First-principles data

Crystal & Space group & Theory & Ca-site V_zz [×10²¹ V/m²] & η_Q(Ca) & Ca NQCC (absolute value) [MHz] & Position of the highest-frequency peak in the calcium NQR spectrum [MHz] & C-site V_zz [×10²¹ V/m²] & η_Q(C) \\
\hline
CaB12C2 & No. 74 & r²SCAN & 3.37 & 0.48 & 3.33 & 0.696 & 2.76 & 0.13 \\